Computed values

Ca2MgO3 [No. 71], pressurized to 1.5 GPa by HSE06+BSE => index of refraction at 589 nm (excitons included) 1.965
trirutile ZnTa2O6, +3% [001] uniaxial strain, lateral dimensions fixed by HSE06+BSE => index of refraction at 589 nm (excitons included) 2.383
wurtzite MgTe [P63mc], +5.4% shear strain between [1-100] and [11-20] by HSE06+BSE => index of refraction at 589 nm (excitons included) 2.751